Computed values

[MACE-MPA-0 (machine-learned potential)] trigonal CdNa2STe (space group P3m1): unit cell volume (Z = 1) = 137.8 Å³
[r2SCAN+D3(BJ)] CH2As4 (space group Pm): cell volume V = 121.4 Å³, number of formula units Z = 1, volume per atom = 17.34 Å³
[DFT (PBEsol)] tetragonal tantalum oxide (Ta2O5) (space group I4/mmm): cell volume (Z = 2) = 264.4 Å³, volume per atom = 18.88 Å³
[DFT (PBEsol)] tetragonal magnesium palladium silicide (Mg2PdSi2) (space group I41/amd): unit cell volume = 336.6 Å³, number of formula units Z = 4
[DFT-LDA] monoclinic tungsten ruthenium oxide (WRu3O8) (space group P2/m): conventional cell volume = 124.4 Å³, number of formula units Z = 1
[SevenNet-0 (machine-learned potential)] tetragonal hafnium zirconium nitride (HfZrN2) (space group P4/mmm): cell volume V = 47.99 Å³, number of formula units Z = 1
[HSE06 hybrid DFT] Ge11Si6 (space group R-3m): conventional cell volume (hexagonal axes, 102 atoms) = 2555 Å³, volume per atom = 25.05 Å³
[r2SCAN meta-GGA] ZrNbO4 (space group Pmmm): volume of the conventional unit cell (Z = 2) = 148.7 Å³
[r2SCAN+rVV10] ScInTe2 (space group R-3m): unit-cell volume (hexagonal axes) = 360.8 Å³, number of atoms in the cell = 12
[PET-OMat-S (machine-learned potential)] hexagonal Ti-Cu compound TiCu2 (space group P6/mmm): cell volume V = 39.65 Å³, number of formula units Z = 1, volume per atom = 13.22 Å³
[r2SCAN meta-GGA] tetragonal yttrium manganese ruthenium germanide (YMnRuGe2) (space group I-4m2): unit cell volume = 174.0 Å³, number of formula units Z = 2
[r2SCAN+rVV10] tetragonal MnAsO4 (space group I41md): unit cell volume (24 atoms) = 232.8 Å³
[DFT (PBEsol)] tetragonal Ti-Ru-Zn-Cd compound Ti6Ru2ZnCd3 (space group I4mm): volume of the conventional unit cell = 389.4 Å³, number of atoms in the cell = 24, volume per atom = 16.22 Å³
[r2SCAN+rVV10] monoclinic Fe-Ru-Sn compound FeRu5Sn6 (space group C2/m): cell volume (Z = 2) = 463.3 Å³, volume per atom = 19.30 Å³
[LAK] orthorhombic Ta-W compound TaW3 (space group Cmmm): volume of the unit cell = 133.7 Å³, number of formula units Z = 2, volume per atom = 16.72 Å³
[PET-OMat-S (machine-learned potential)] rhombohedral titanium tantalum vanadium nitride (TiTa3V2N6) (space group R32): cell volume (hexagonal axes) = 355.5 Å³, number of atoms in the cell = 36
[HSE06 hybrid DFT] cubic LiCs2SbCl6 (space group Fm-3m): volume of the unit cell = 1181 Å³, number of atoms in the cell = 40
[DFT-LDA] monoclinic yttrium carbide (Y3C2) (space group C2/m): cell volume V = 197.4 Å³, number of atoms in the cell = 10
[DFT-LDA] SnSi7 (space group P-43m): unit cell volume = 169.6 Å³, number of atoms in the cell = 8, volume per atom = 21.19 Å³
[r2SCAN meta-GGA] orthorhombic Co2ScBC (space group Cmcm): unit cell volume = 205.4 Å³, number of atoms in the cell = 20
[r2SCAN+rVV10] defect chalcopyrite Al2CdTe4: unit-cell volume = 451.8 Å³, number of atoms in the cell = 14, volume per atom = 32.27 Å³
[PET-MAD-S 1.6 (machine-learned potential)] rock-salt CsCl (space group Fm-3m): unit cell volume (Z = 4) = 341.2 Å³
[MACE-MPA-0 (machine-learned potential)] monoclinic hafnium ruthenium titanium oxide (HfRuTi2O8) (space group C2/m): cell volume = 271.4 Å³, number of formula units Z = 2
[HSE06 hybrid DFT] tetragonal Hf-Zr-Pt-Bi compound HfZr2Pt4Bi4 (space group I-42m): volume of the unit cell (22 atoms) = 533.1 Å³
[HSEsol+SOC] orthorhombic Ru-Pt-Cu-Al compound RuPtCu2Al2 (space group Fmm2): unit cell volume (24 atoms) = 327.0 Å³, volume per atom = 13.63 Å³
[r2SCAN meta-GGA] PdBi2 (space group I4/mmm): unit cell volume (Z = 2) = 151.4 Å³
[PBE+D3(BJ)] trigonal hafnium zirconium tin sulfide (HfZrSn2S8) (space group P3m1): unit cell volume = 267.5 Å³, number of formula units Z = 1, volume per atom = 22.30 Å³
[MS2] fluorite-type Al2Pt (space group Fm-3m): volume of the unit cell (12 atoms) = 204.9 Å³
[r2SCAN+D3(BJ)] SnSTe (space group P3m1): unit cell volume = 164.4 Å³, number of atoms in the cell = 6, volume per atom = 27.40 Å³
[DFT (PBEsol)] tetragonal Nb-Co-Al compound NbCo2Al (space group P4/mmm): conventional cell volume = 49.80 Å³, number of atoms in the cell = 4
[MACE-MPA-0 (machine-learned potential)] monoclinic vanadium iron sulfide (V2Fe3S4) (space group Cm): conventional cell volume (18 atoms) = 249.9 Å³
[r2SCAN meta-GGA] Tb3Rh4Ge13 (space group Pm-3n): conventional cell volume = 720.8 Å³, number of formula units Z = 2, volume per atom = 18.02 Å³